Simulation summary

Q: What does HSE06 give for La on Sn's site in amorphous ZnSnO3 (remark: this method failed its lab check; a learned potential made the glass)?
A: The std. dev. of the 0/-1 charge transition level (above VBM, over sites) is 0.34 eV.

Q: What does HSE06 give for the point defect N_{O} in glassy Ta2O5 (remark: this method failed its lab check; a learned potential made the glass)?
A: The std. dev. of the +1/0 charge transition level (above VBM, over sites) is 0.29 eV, the std. dev. of the 0/-1 charge transition level (above VBM, over sites) is 0.23 eV and the std. dev. of the +1/-1 charge transition level (above VBM, over sites) is 0.18 eV.

Task: estimate the HSE06 result for the point defect Y_{Al} in glassy Al2O3 (remark: this method failed its lab check; a learned potential made the glass; often metastable; the carrier often lies away from the defect).
Answer: std. dev. of the 0/-1 charge transition level (above VBM, over sites) 0.35 eV

Task: estimate the HSE06 result for the point defect Rh_{Al} in glassy Al2HfO5 (remark: this method failed its lab check; a learned potential made the glass).
Answer: std. dev. of the +1/0 charge transition level (above VBM, over sites) 0.37 eV, std. dev. of the 0/-1 charge transition level (above VBM, over sites) 0.32 eV and std. dev. of the -1/-2 charge transition level (above VBM, over sites) 0.53 eV

Q: What does HSE06 give for interstitial N in amorphous TeO2 (remark: this method failed its lab check; a learned potential made the glass)?
A: The std. dev. of the +1/-3 charge transition level (above VBM, over sites) is 0.16 eV.